First-principles data

According to r²SCAN, ordered MgS0.2Se0.6Te0.2 (R3m) has a cell volume V (hexagonal axes, 30 atoms) of 807.1 Å³.
At the r2SCAN+rVV10 level, K2MnTe2 (Ibam) shows a unit cell volume of 709.0 Å³ and a number of formula units Z of 4.
At the r2SCAN+rVV10 level, chekhovichite (Bi2Te3O8(TeO3)) shows a volume of the conventional unit cell of 1029 Å³ and a number of formula units Z of 4.
According to r²SCAN, CoNiIr3In2 (Cm) has a cell volume V of 208.5 Å³, a number of formula units Z of 2 and a volume per atom of 14.89 Å³.
At the r²SCAN level, CsNaHgTe2 (I-4m2) shows a cell volume V (10 atoms) of 366.1 Å³ and a volume per atom of 36.61 Å³.
According to r²SCAN, IrAuS4 (P2/m) has a unit cell volume of 113.7 Å³ and a number of formula units Z of 1.
According to r²SCAN, Sc3Ga5O12 (Pm) has a unit cell volume of 229.2 Å³ and a number of atoms in the cell of 20.
At the SG4 level, BaLaPd2P2 (P-3m1) shows a volume of the conventional unit cell (Z = 1) of 131.0 Å³.
According to GGA-PBEsol, KLaHf2O6 (Fm-3m) has a cell volume V of 545.4 Å³ and a number of atoms in the cell of 40.
At the r2SCAN+SOC level, ZnTl2SnSb4 (I-42m) shows a unit cell volume of 547.2 Å³ and a number of atoms in the cell of 16.
At the GGA-PBE level, Mn2PbBi (Amm2) shows a volume of the unit cell of 173.8 Å³ and a number of atoms in the cell of 8.
At the r²SCAN level, ScPtPdCd (I-4m2) shows a unit cell volume of 137.3 Å³ and a number of formula units Z of 2.
At the GGA-PBEsol level, Cd6S3Se2Te (Cm) shows a cell volume V of 656.8 Å³ and a number of formula units Z of 2.
At the rVV10 level, GeBiSbTe4 (R3m) shows a cell volume (hexagonal axes) of 701.8 Å³ and a number of atoms in the cell of 21.
According to PET-OMAD-S (machine-learned potential), Sr2SeTe (R-3m) has a unit-cell volume (hexagonal axes) of 393.1 Å³ and a number of formula units Z of 3.
According to r²SCAN, SiOS (I2_12_12_1) has a conventional cell volume of 221.9 Å³ and a number of atoms in the cell of 12.
At the GGA-PBEsol level, Ni2Si (Fm-3m) shows a volume of the unit cell (12 atoms) of 144.9 Å³.
At the GGA-PBEsol level, CaLu2SbN (P4/mmm) shows a unit cell volume (5 atoms) of 101.6 Å³.
At the r²SCAN level, CrCo8 (I4/mmm) shows a unit cell volume (Z = 2) of 196.2 Å³ and a volume per atom of 10.90 Å³.
At the GGA-PBE level, Cu (Fm-3m) shows a unit-cell volume (4 atoms) of 47.75 Å³ and a volume per atom of 11.94 Å³.
According to GGA-PBE, K3BiS4 (I-43m) has a cell volume of 493.3 Å³ and a number of atoms in the cell of 16.
According to mBEEF, CaO2 (C2/c) has a unit cell volume (12 atoms) of 155.0 Å³ and a volume per atom of 12.91 Å³.
At the r2SCAN+U level, CsCuAsO4 (C2/m) shows a volume of the conventional unit cell of 499.2 Å³, a number of atoms in the cell of 28 and a volume per atom of 17.83 Å³.
At the r²SCAN level, Sr7MgSi4 (P-43m) shows a cell volume V (Z = 1) of 420.2 Å³.
According to HSE, Ni2PdCuSn4 (P-3m1) has a volume of the conventional unit cell of 144.8 Å³, a number of atoms in the cell of 8 and a volume per atom of 18.10 Å³.
At the HSE level, ZnSnAs2 (P-4m2) shows a unit cell volume of 101.9 Å³ and a number of atoms in the cell of 4.
At the r²SCAN level, BaGeC (Immm) shows a conventional cell volume (48 atoms) of 1188 Å³ and a volume per atom of 24.76 Å³.
According to OFR2, YZrBi (P4/nmm) has a unit cell volume (Z = 2) of 155.6 Å³ and a volume per atom of 25.93 Å³.
At the r²SCAN level, Ga2AlP2N (I-4m2) shows a cell volume (12 atoms) of 206.5 Å³ and a volume per atom of 17.21 Å³.
According to r²SCAN, Si5O4N4 (Pmn21) has a volume of the conventional unit cell of 346.6 Å³ and a number of atoms in the cell of 26.
According to HSE, PdHf3V8O24 (P-1) has a unit cell volume of 487.4 Å³ and a number of atoms in the cell of 36.
At the N12 level, Al3BP3Sb (P3m1) shows a unit-cell volume (Z = 1) of 154.8 Å³ and a volume per atom of 19.35 Å³.